- Au₈Pt₂Pd [C2/m]: DFT-r2SCAN absorption of a small sphere in water (400 to 700 nm) 20 μm²/μm³, absorption of a small sphere in water (700 to 1350 nm) 5.0 μm²/μm³
- NbZr₃Cr₄F₂₄ [Pm]: r²SCAN+U and PBEsol+U strongest infrared line 513 cm-1, strongest infrared line's intensity 1887 km/mol, total infrared intensity 12432 km/mol, highest polar longitudinal frequency 647 cm-1
- O3-NaCoO2 [R-3m], at 300 K: r²SCAN+U lattice thermal conductivity within one 100 nm grain (a) 36 W/(m K), lattice thermal conductivity within one 100 nm grain (b) 36 W/(m K), lattice thermal conductivity within one 100 nm grain (c) 8.8 W/(m K)
- ScNi₄Cu₃O₁₂(310) surface [Im3̄]: DFT-r2SCAN surface energy 1.3 J/m2
- Zr₅Si₂Sb₂ [Cmce]: DFT-r2SCAN energy of formation -0.9 eV/atom
- Ba2In2O5 [C2/m]: DFT-r2SCAN mean on site force constant (Ba) 101 N/m, mean on site force constant (In) 270 N/m, mean on site force constant (O) 137 N/m
- ZnP₂ (zinc diphosphide) [P3̄m1]: rVV10 density of states within about 0.2 eV of the Fermi level 0.300 states/eV per atom, mean Fermi velocity 8.677 10⁵ m/s
- Ga₅Zn [P4/mmm]: DFT-r2SCAN interband ε2 (0.5 eV) 160, interband ε2 (0.75 eV) 98, interband ε2 (1 eV) 86, interband ε2 (1.25 eV) 72, interband ε2 (1.5 eV) 46, interband ε2 (2 eV) 15
- Al₂NiNb₃N [Fd3̄m]: DFT-r2SCAN absorption of a small sphere in water (400 to 700 nm) 14 μm²/μm³, absorption of a small sphere in water (700 to 1350 nm) 4.8 μm²/μm³
- Al₄GaPAs₄ [Imm2], at 1.5 GPa: PET-MAD-S 1.6 (machine-learned potential) volume 22 Å³/atom
- PuTl₂RbCl₈ [P2/m]: r²SCAN+rVV10 calculated band gap 0.0 eV
- InCd₂LiTeSe₃ [Cm]: DFT-r2SCAN volume 29 Å³/atom